Simulation summary

r²SCAN+rVV10 with HSE06 band edges run on MgGa₂Se₂S₂ [R3̄m, no. 166], Mg(Ga) center finished: number of unpaired electrons in the +1 charge state = 0.00, number of unpaired electrons in the 0 charge state = 1, number of unpaired electrons in the -1 charge state = 0.00
r²SCAN with HSE06 band edges run on LiTlNd₂Mo₄O₁₆ [C2/c, no. 15], V(Mo) center, 8f (0.01, 0.25, 0.65) finished: number of unpaired electrons in the -6 charge state = 0.00
r²SCAN+rVV10 with HSE06 band edges run on La₂CuGaSe₅ [Cmc2₁, no. 36], Zr(La) center, crystallographic site 4a located at 0, 0.12, 0 (remark: further charges may be stable) finished: number of unpaired electrons in the +1 charge state = 0.00, number of unpaired electrons in the 0 charge state = 1
r²SCAN with HSE06 band edges run on LaHPo [P6̄m2, no. 187], V(H) center finished: number of unpaired electrons in the +1 charge state = 0.00, number of unpaired electrons in the 0 charge state = 1
r²SCAN with HSE06 band edges run on NaAlSiO₄ [Pca2₁, no. 29], P(Si) center, crystallographic site 4a located at 0.03, 0.44, 0.62 (remark: further charges may be stable) finished: number of unpaired electrons in the +1 charge state = 0.00, number of unpaired electrons in the 0 charge state = 1
r²SCAN with HSE06 band edges run on melilite-type Ba₂MgSi₂O₇, V(Ba) center (remark: further charges may be stable) finished: number of unpaired electrons in the -1 charge state = 1, number of unpaired electrons in the -2 charge state = 0.00
r²SCAN with HSE06 band edges run on CaP₂O₆ [Cc, no. 9], N(O) center, crystallographic site 4a located at 0.11, 0.1, 0.54 finished: number of unpaired electrons in the 0 charge state = 1, number of unpaired electrons in the -1 charge state = 0.00
r²SCAN with HSE06 band edges run on olivine-type Mg₂GeS₄, Ge(Mg) center, crystallographic site 4a located at 0, 0, 0 (remark: further charges may be stable) finished: number of unpaired electrons in the +2 charge state = 0.00, number of unpaired electrons in the +1 charge state = 1, number of unpaired electrons in the 0 charge state = 0.00
r²SCAN with HSE06 band edges run on Ba₂MgC₆O₆N₆ [R3̄, no. 148], V(Mg) center (remark: further charges may be stable) finished: number of unpaired electrons in the -1 charge state = 1, number of unpaired electrons in the -2 charge state = 0.00
r²SCAN+rVV10 with HSE06 band edges run on zinc-blende InP [F-43m], Sr on In's site finished: number of unpaired electrons in the +1 charge state = 0.00, number of unpaired electrons in the 0 charge state = 1, number of unpaired electrons in the -1 charge state = 0.00
r²SCAN with HSE06 band edges run on KNa₂P₃O₉ [P1̄, no. 2], V(K) center (remark: further charges may be stable) finished: number of unpaired electrons in the 0 charge state = 1, number of unpaired electrons in the -1 charge state = 0.00
r²SCAN with HSE06 band edges run on NaYRuH₆ [F4̄3m, no. 216], V(Y) center (remark: further charges may be stable) finished: number of unpaired electrons in the +3 charge state = 0.00, number of unpaired electrons in the +2 charge state = 1, number of unpaired electrons in the +1 charge state = 0.00, number of unpaired electrons in the 0 charge state = 1, number of unpaired electrons in the -1 charge state = 0.00, number of unpaired electrons in the -3 charge state = 0.00
r²SCAN with HSE06 band edges run on Cu₂CdSiSe₃S [Cm, no. 8], F(Se) center, crystallographic site 2a located at 0.64, 0, 0.22 finished: number of unpaired electrons in the +1 charge state = 0.00, number of unpaired electrons in the 0 charge state = 1
r²SCAN+rVV10 with HSE06 band edges run on 1T-SnS₂, N(S) center (remark: further charges may be stable) finished: number of unpaired electrons in the +3 charge state = 0.00, number of unpaired electrons in the 0 charge state = 1, number of unpaired electrons in the -1 charge state = 0.00
r²SCAN with HSE06 band edges run on AlN, Sc(Al) center finished: number of unpaired electrons in the +1 charge state = 1, number of unpaired electrons in the 0 charge state = 0.00
r²SCAN with HSE06 band edges run on orthorhombic LaYO3 [Pnma], Zr on Y's site (remark: further charges may be stable) finished: number of unpaired electrons in the +1 charge state = 0.00, number of unpaired electrons in the 0 charge state = 1, number of unpaired electrons in the -2 charge state = 1
r²SCAN with HSE06 band edges run on rutile HfO2 [P42/mnm], interstitial Hf (remark: further charges may be stable) finished: number of unpaired electrons in the -4 charge state = 0.00
r²SCAN+rVV10 with HSE06 band edges run on AgMg₂AlSe₄ [I4̄2m, no. 121], Ag(Mg) center finished: number of unpaired electrons in the 0 charge state = 1, number of unpaired electrons in the -1 charge state = 0.00
r²SCAN+rVV10 with HSE06 band edges run on Ag₂SnTeSe₂ [Cmc2₁, no. 36], V(Sn) center finished: number of unpaired electrons in the 0 charge state = 0.00, number of unpaired electrons in the -1 charge state = 1
r²SCAN with HSE06 band edges run on NaAgZnF4 [Imma], interstitial F (remark: Its formation energy is below zero at every Fermi level, so either the crystal takes up this defect in bulk, or a competing phase that would limit it isn't listed) finished: number of unpaired electrons in the 0 charge state = 1, number of unpaired electrons in the -1 charge state = 0.00
r²SCAN with HSE06 band edges run on CuMg₂GaSe₄ [I4̄2m, no. 121], N(Se) center (remark: further charges may be stable) finished: number of unpaired electrons in the 0 charge state = 1, number of unpaired electrons in the -1 charge state = 0.00
r²SCAN+rVV10 with HSE06 band edges run on PdSeO₃ [P2₁/m, no. 11], Cl(O) center, 4f site at (0.3, 0.54, 0.29) (remark: further charges may be stable) finished: number of unpaired electrons in the +1 charge state = 0.00, number of unpaired electrons in the 0 charge state = 1
r²SCAN with HSE06 band edges run on Sc₄In₂O₉ [P3̄c1, no. 165], V(Sc) center, Wyckoff 4d, x = 1/3, y = 2/3, z = 0.31 finished: number of unpaired electrons in the +3 charge state = 0.00, number of unpaired electrons in the +2 charge state = 1, number of unpaired electrons in the +1 charge state = 2, number of unpaired electrons in the -2 charge state = 1, number of unpaired electrons in the -3 charge state = 0.00
r²SCAN with HSE06 band edges run on ZrO2 [P42/nmc], Re on Zr's site finished: number of unpaired electrons in the +3 charge state = 0.00, number of unpaired electrons in the +2 charge state = 1, number of unpaired electrons in the +1 charge state = 2, number of unpaired electrons in the 0 charge state = 1, number of unpaired electrons in the -1 charge state = 0.00